DFT results

crystal, space group, functional, result
hexagonal ZnSi2CN2, P63mc, r2SCAN+rVV10, conventional cell volume 369.4 Å³; number of formula units Z 6
monoclinic SrBiBS4, C2/m, LDA, conventional cell volume 603.8 Å³; number of atoms in the cell 28